Computed values

At the r2SCAN+U level, RaVOF4 in Fdd2, No. 43 shows a mean Bader charge on radium atoms of 1.80 e, a mean Bader charge on vanadium atoms of 2.23 e, a mean Bader charge on oxygen atoms of -0.91 e and a mean Bader charge on fluorine atoms of -0.78 e.
According to r2SCAN+U, manganese iron cyclotetraphosphate (MnFeP4O12) in C2/c, No. 15 has a mean Bader charge on manganese atoms of 1.65 e, a mean Bader charge on iron atoms of 1.58 e, a mean Bader charge on phosphorus atoms of 3.89 e and a mean Bader charge on oxygen atoms of -1.56 e.
At the DFT-r2SCAN level, LaCu4Sb3 in P4/mmm shows a mean Bader charge on lanthanum atoms of 1.54 e, a mean Bader charge on copper atoms of -0.02 e and a mean Bader charge on antimony atoms of -0.49 e.
According to DFT-r2SCAN, YNb2Ni9 in R-3m, No. 166 has a mean Bader charge on yttrium atoms of 1.68 e, a mean Bader charge on niobium atoms of 1.07 e and a mean Bader charge on nickel atoms of -0.42 e.
At the r2SCAN+rVV10 level, Ba2FeAs2 in Ibam, No. 72 shows a mean Bader charge on barium atoms of 1.28 e, a mean Bader charge on iron atoms of 0.53 e and a mean Bader charge on arsenic atoms of -1.54 e.
According to r2SCAN+rVV10, C20H22Ag2F12O4S4 in P-1, No. 2 has a mean Bader charge on silver atoms of 0.55 e, a mean Bader charge on hydrogen atoms of 0.07 e, a mean Bader charge on carbon atoms of 0.52 e, a mean Bader charge on oxygen atoms of -1.20 e, a mean Bader charge on sulfur atoms of -0.02 e and a mean Bader charge on fluorine atoms of -0.68 e.
According to r2SCAN+rVV10, La8SnBi3Te4 in R-3m has a mean Bader charge on lanthanum atoms of 1.54 e, a mean Bader charge on tin atoms of -1.83 e, a mean Bader charge on bismuth atoms of -1.62 e and a mean Bader charge on tellurium atoms of -1.40 e.
According to DFT-r2SCAN, BaPd4As6 in C2/c has a mean Bader charge on barium atoms of 1.37 e, a mean Bader charge on palladium atoms of -0.24 e and a mean Bader charge on arsenic atoms of -0.07 e.
At the DFT-r2SCAN level, Sr4Ca5Mg2 in P2/m, No. 10 shows a mean Bader charge on strontium atoms of 0.98 e, a mean Bader charge on calcium atoms of -0.13 e and a mean Bader charge on magnesium atoms of -1.61 e.
At the DFT-r2SCAN level, Li5In4 in P-3m1, No. 164 shows a mean Bader charge on lithium atoms of 0.86 e and a mean Bader charge on indium atoms of -1.07 e.
According to DFT-r2SCAN, Y5Ir2In4 in Pbam, No. 55 has a mean Bader charge on yttrium atoms of 1.56 e, a mean Bader charge on iridium atoms of -2.02 e and a mean Bader charge on indium atoms of -0.94 e.
At the DFT-r2SCAN level, CaMgAu5 in I-4m2, No. 119 shows a mean Bader charge on calcium atoms of 1.49 e, a mean Bader charge on magnesium atoms of 1.62 e and a mean Bader charge on gold atoms of -0.62 e.
At the DFT-r2SCAN level, BaPt6Si4 in P1, No. 1 shows a mean Bader charge on barium atoms of 1.39 e, a mean Bader charge on platinum atoms of -1.19 e and a mean Bader charge on silicon atoms of 1.44 e.
According to DFT-r2SCAN, BaEu2PtO5 in P-4b2, No. 117 has a mean Bader charge on barium atoms of 1.55 e, a mean Bader charge on europium atoms of 1.96 e, a mean Bader charge on platinum atoms of 0.80 e and a mean Bader charge on oxygen atoms of -1.26 e.
According to DFT-r2SCAN, Hf4Ta2C3As3 in C2/c has a mean Bader charge on hafnium atoms of 1.84 e, a mean Bader charge on tantalum atoms of 1.61 e, a mean Bader charge on carbon atoms of -2.14 e and a mean Bader charge on arsenic atoms of -1.38 e.
According to DFT-r2SCAN, NiCuAs6 in C2/m, No. 12 has a mean Bader charge on nickel atoms of 0.13 e, a mean Bader charge on copper atoms of 0.25 e and a mean Bader charge on arsenic atoms of -0.06 e.
According to r2SCAN+rVV10, Sc2PTe2 in R-3m, No. 166 has a mean Bader charge on scandium atoms of 1.66 e, a mean Bader charge on phosphorus atoms of -1.77 e and a mean Bader charge on tellurium atoms of -0.78 e.
According to r2SCAN+rVV10, AgSn2SbTe4 in P2/m has a mean Bader charge on silver atoms of 0.23 e, a mean Bader charge on tin atoms of 0.67 e, a mean Bader charge on antimony atoms of 0.52 e and a mean Bader charge on tellurium atoms of -0.52 e.
According to r2SCAN+rVV10, C6H4CdN4S2 in P21/m has a mean Bader charge on cadmium atoms of 1.26 e, a mean Bader charge on carbon atoms of 0.56 e, a mean Bader charge on nitrogen atoms of -1.37 e, a mean Bader charge on hydrogen atoms of 0.12 e and a mean Bader charge on sulfur atoms of 0.18 e.
At the DFT-r2SCAN level, Tb2Ir3Ge5 in Ibam shows a mean Bader charge on terbium atoms of 1.68 e, a mean Bader charge on iridium atoms of -1.22 e and a mean Bader charge on germanium atoms of 0.06 e.
According to r2SCAN+rVV10, BaAu2BiSb in P4/nmm, No. 129 has a mean Bader charge on barium atoms of 1.35 e, a mean Bader charge on gold atoms of -0.75 e, a mean Bader charge on bismuth atoms of 0.09 e and a mean Bader charge on antimony atoms of 0.06 e.
According to DFT-r2SCAN, Sr3ZrTi2O9 in C2/m, No. 12 has a mean Bader charge on strontium atoms of 1.62 e, a mean Bader charge on zirconium atoms of 2.62 e, a mean Bader charge on titanium atoms of 2.35 e and a mean Bader charge on oxygen atoms of -1.35 e.
At the DFT-r2SCAN level, tin (Sn) in I4/m, No. 87 shows a mean Bader charge on tin atoms of 0.00 e.
At the r2SCAN+rVV10 level, Rb2AgVS4 in Fddd, No. 70 shows a mean Bader charge on rubidium atoms of 0.83 e, a mean Bader charge on silver atoms of 0.36 e, a mean Bader charge on vanadium atoms of 1.58 e and a mean Bader charge on sulfur atoms of -0.90 e.